DFT results

Li₁₆O₉ in I4/mmm was studied in HSE06, where its unit-cell volume (50 atoms) equals 413.5 Å³ and its volume per atom equals 8.270 Å³.
Within PET-OMat-S (machine-learned potential), Si₃C₂Sn in P1 is found to have a unit-cell volume of 92.09 Å³ and a number of formula units Z of 1.
Ru₂LaSrGe₂ in P4mm was studied in MACE-MPA-0 (machine-learned potential), where its unit-cell volume equals 137.6 Å³, its number of atoms in the cell equals 6 and its volume per atom equals 22.94 Å³.
Within r²SCAN+U, V₂Cu₂BaO₈ in P1̄ is found to have a unit-cell volume (Z = 1) of 168.6 Å³.
SnCs₂GeBr₆ in R3 was studied in r²SCAN+rVV10, where its unit-cell volume (hexagonal axes) equals 1085 Å³ and its number of formula units Z equals 3.
HfZrCTe in P-3m1 was studied in MACE-MPA-0 (machine-learned potential), where its unit-cell volume equals 141.8 Å³ and its number of formula units Z equals 2.
Within PET-OMAD-S+D3(BJ) (machine-learned potential), Ag₂CO₃ in P2₁/m is found to have a unit-cell volume (Z = 2) of 140.7 Å³.
CoAcPH in P4/nmm was studied in r²SCAN, where its unit-cell volume (Z = 2) equals 132.8 Å³.
Within PBEsol, Cd₄SeS₃ in Cm is found to have a unit-cell volume (16 atoms) of 410.3 Å³ and a volume per atom of 25.64 Å³.
rhombohedral TaAgO₃ in R3c was studied in MACE-MPA-0 (machine-learned potential), where its unit-cell volume (hexagonal axes, Z = 6) equals 375.2 Å³.
SrO₂ in C2/c was studied in HSE06, where its unit-cell volume (12 atoms) equals 182.9 Å³.
Within LDA, ScLaMgO₄ in I4mm is found to have a unit-cell volume of 164.4 Å³ and a number of atoms in the cell of 14.
Ca4Ni3FeO8 in R-3m was studied in r²SCAN+U, where its unit-cell volume (hexagonal axes) equals 541.9 Å³, its number of formula units Z equals 3 and its volume per atom equals 11.29 Å³.
L21 GaFe₂Mn was studied in HSE06 (remark: not the ground state; doubtful), where its unit-cell volume equals 226.5 Å³, its number of atoms in the cell equals 16 and its volume per atom equals 14.15 Å³.
Ni₄LaCaGe₂ in P6̄m2 was studied in r²SCAN, where its unit-cell volume (Z = 1) equals 141.8 Å³.
Within HSE06, Ca3In2O6 in Pmc21 is found to have a unit-cell volume (Z = 4) of 583.9 Å³ and a volume per atom of 13.27 Å³.